{"compound": "monoclinic Mn5O8", "space_group": "#12", "method": "PBE+U", "total spin moment [μB per formula unit]": 19.00}
{"compound": "monoclinic V4MoC4", "space_group": "#14", "method": "DFT (r2SCAN)", "magnetic moment per formula unit [μB]": 0.00}
{"compound": "Co3Ag6Sn2Bi", "space_group": "P3m1", "method": "DFT-PBEsol", "remark": "doubtful; another spin order may be lower", "magnetic moment [μB per formula unit]": 1.76}
{"compound": "trigonal potassium hexafluororhenate(IV)", "space_group": "#164", "method": "DFT (r2SCAN)", "net magnetic moment [μB/formula unit]": 0.00}
{"compound": "trigonal Pd2Pt", "space_group": "#164", "method": "optB86b-vdW", "total magnetic moment [μB per formula unit]": 0.00}
{"compound": "cubic cadmium pyrotantalate", "space_group": "#227", "method": "DFT (r2SCAN)", "net magnetic moment [μB per formula unit]": 0.00}
{"compound": "tetragonal holmium oxychloride", "space_group": "#129", "method": "DFT (r2SCAN)", "remark": "4f moments left out", "net magnetic moment [μB per formula unit]": 0.00}
{"compound": "tetragonal SrRh2Ge2", "space_group": "#139", "method": "DFT (r2SCAN)", "magnetic moment [μB per formula unit]": 0.00}
{"compound": "orthorhombic TiB4", "space_group": "#71", "method": "DFT (r2SCAN)", "net moment [μB/formula unit]": 0.00}
{"compound": "rhombohedral TlNiAsO4", "space_group": "#148", "method": "r²SCAN+U", "net moment [μB/formula unit]": 0.00}
{"compound": "Ni15VSi8O32", "space_group": "R-3m", "method": "r²SCAN+U", "net moment [μB/formula unit]": 0.00}
{"compound": "tetragonal MnAgIn2Se4", "space_group": "#121", "method": "v2-sregTM", "remark": "another spin order may be lower", "magnetic moment [μB per formula unit]": 4.29}
{"compound": "LuHfF7", "space_group": "P21", "method": "DFT (r2SCAN)", "total magnetic moment [μB/formula unit]": 0.00}
{"compound": "tetragonal NiCu", "space_group": "#129", "method": "DFT (r2SCAN)", "remark": "doubtful", "magnetic moment [μB/formula unit]": 0.60}
{"compound": "Li2NbOF5", "space_group": "Cm", "method": "r²SCAN+rVV10", "total magnetic moment [μB per formula unit]": 0.00}
{"compound": "Sn4As2Se", "space_group": "P4/nmm", "method": "r²SCAN+rVV10", "magnetic moment per formula unit [μB]": 0.00}
{"compound": "rhombohedral Fe3VO7", "space_group": "#146", "method": "r²SCAN+U", "total spin moment per formula unit [μB]": 0.00}
{"compound": "CoPtO2", "space_group": "R-3m", "method": "r²SCAN+U", "total spin moment [μB per formula unit]": 0.00}
{"compound": "Na2Tl4Pb3", "space_group": "C2/m", "method": "DFT (r2SCAN)", "magnetic moment [μB/formula unit]": 0.00}
{"compound": "orthorhombic NaNi4S2", "space_group": "#65", "method": "DFT (r2SCAN)", "total spin moment [μB/formula unit]": 0.00}
{"compound": "Y4Sb3", "space_group": "I-43d", "method": "DFT (r2SCAN)", "total magnetic moment [μB/formula unit]": 2.7}
{"compound": "GaAlP2", "space_group": "I-42d", "method": "DFT-PBE", "magnetic moment [μB/formula unit]": 0.00}
{"compound": "GdFe2", "space_group": "F-43m", "method": "LDA (VWN)", "remark": "another spin order may be lower", "M_tot per f.u. [μB]": 2.89}
{"compound": "LaRu3Pb2", "space_group": "P6/mmm", "method": "RPBE", "remark": "another spin order may be lower", "net magnetic moment [μB per formula unit]": 1.19}
{"compound": "cubic nickel oxide", "space_group": "#216", "method": "DFT (LDA)", "remark": "another spin order may be lower", "net magnetic moment [μB per formula unit]": 1.24}
{"compound": "UMn2Ge2", "space_group": "I4/mmm", "method": "PBEsol+SOC", "remark": "doubtful: the run may have ended in a false, metastable or unconverged electronic or spin state; other calculations of this phase find no net moment", "net magnetic moment [μB per formula unit]": 5.14}
{"compound": "orthorhombic Mn2SeTe", "space_group": "#59", "method": "hybrid DFT (HSE06)", "remark": "not the ground state", "magnetic moment [μB per formula unit]": 10.00}
{"compound": "diaspore (AlO(OH))", "space_group": "Pnma", "method": "DFT (r2SCAN)", "magnetic moment [μB/formula unit]": 0.00}
{"compound": "AuScW2N4", "space_group": "P63/mmc", "method": "DFT (r2SCAN)", "net magnetic moment [μB per formula unit]": 0.00}
{"compound": "trigonal FeIr3Ni2Si3", "space_group": "#156", "method": "DFT (r2SCAN)", "remark": "another spin order may be lower", "magnetic moment [μB per formula unit]": 3.20}
{"compound": "rhombohedral NbTiCo10", "space_group": "#148", "method": "BEEF-vdW", "remark": "doubtful; another spin order may be lower", "magnetic moment [μB/formula unit]": 11.63}
{"compound": "orthorhombic BaCu3O4", "space_group": "#65", "method": "PBEsol+D3(BJ)", "remark": "other calculations of this phase find no net moment", "magnetic moment per formula unit [μB]": 0.51}